Simulation summary

- YAgMo2O8 (space group C2/m), holes: r²SCAN+SOC highest power factor over relaxation time (300 K) 12 ×10¹⁰ W/(m K² s), highest power factor over relaxation time (600 K) 17 ×10¹⁰ W/(m K² s), highest power factor over relaxation time (900 K) 17 ×10¹⁰ W/(m K² s)
- GaPt5P (space group No. 123), p-type transport: r²SCAN+SOC (remark: The undoped crystal's own electrons and holes change the coefficient by 10 μV/K or more up to 10²⁰ per cm³ at 300 K, up to 10²¹ at 600 K and up to 10²¹ at 900 K, and the second set's often at heavier doping and lower temperature too. Those values, of which some even have their sign reversed, hang on the overlap, and on giving electrons and holes the same relaxation time. r2SCAN can close a real gap. HSE06 gives these bands no gap) highest power factor over relaxation time (300 K) 0.36 ×10¹⁰ W/(m K² s), highest power factor over relaxation time (600 K) 0.78 ×10¹⁰ W/(m K² s), highest power factor over relaxation time (900 K) 0.76 ×10¹⁰ W/(m K² s)
- NbTaLi2O6 (space group No. 146), electrons in the conduction band: HSE06+SOC highest power factor over relaxation time (300 K) 33 ×10¹⁰ W/(m K² s), highest power factor over relaxation time (600 K) 66 ×10¹⁰ W/(m K² s), highest power factor over relaxation time (900 K) 78 ×10¹⁰ W/(m K² s)
- VSc3O7 (space group No. 20), p-type transport: r²SCAN+SOC highest power factor over relaxation time (300 K) 10 ×10¹⁰ W/(m K² s), highest power factor over relaxation time (600 K) 23 ×10¹⁰ W/(m K² s), highest power factor over relaxation time (900 K) 30 ×10¹⁰ W/(m K² s)
- ReCs3O5 (space group No. 63), electrons in the conduction band: r²SCAN+SOC highest power factor over relaxation time (300 K) 6.0 ×10¹⁰ W/(m K² s), highest power factor over relaxation time (600 K) 6.7 ×10¹⁰ W/(m K² s), highest power factor over relaxation time (900 K) 5.9 ×10¹⁰ W/(m K² s)
- BeCd3Te4 (space group No. 121), p-type transport: HSE06+SOC highest power factor over relaxation time (300 K) 5.9 ×10¹⁰ W/(m K² s), highest power factor over relaxation time (600 K) 17 ×10¹⁰ W/(m K² s), highest power factor over relaxation time (900 K) 30 ×10¹⁰ W/(m K² s)
- yttrium indium oxide (YInO3) (space group No. 167), p-type transport: HSE06+SOC highest power factor over relaxation time (300 K) 33 ×10¹⁰ W/(m K² s), highest power factor over relaxation time (600 K) 59 ×10¹⁰ W/(m K² s), highest power factor over relaxation time (900 K) 70 ×10¹⁰ W/(m K² s)
- InNaK2P2 (space group No. 72), p-type transport: HSE06+SOC highest power factor over relaxation time (with a coefficient of at least 100 microvolt per K, 300 K) 9.3 ×10¹⁰ W/(m K² s)
- antiferroelectric NaCN (space group Pmmn), holes: r²SCAN+SOC highest power factor over relaxation time (300 K) 12 ×10¹⁰ W/(m K² s), highest power factor over relaxation time (600 K) 28 ×10¹⁰ W/(m K² s), highest power factor over relaxation time (900 K) 39 ×10¹⁰ W/(m K² s)
- tetragonal SZO (space group No. 140), p-type transport: r²SCAN+SOC highest power factor over relaxation time (300 K) 31 ×10¹⁰ W/(m K² s), highest power factor over relaxation time (600 K) 57 ×10¹⁰ W/(m K² s), highest power factor over relaxation time (900 K) 70 ×10¹⁰ W/(m K² s)
- NdNaSe2 (space group No. 166), p-type transport: r²SCAN+SOC highest power factor over relaxation time (300 K) 9.1 ×10¹⁰ W/(m K² s), highest power factor over relaxation time (600 K) 22 ×10¹⁰ W/(m K² s), highest power factor over relaxation time (900 K) 36 ×10¹⁰ W/(m K² s)
- hexagonal lanthana (space group No. 164), electrons in the conduction band: r²SCAN+SOC highest power factor over relaxation time (300 K) 23 ×10¹⁰ W/(m K² s), highest power factor over relaxation time (600 K) 46 ×10¹⁰ W/(m K² s), highest power factor over relaxation time (900 K) 58 ×10¹⁰ W/(m K² s)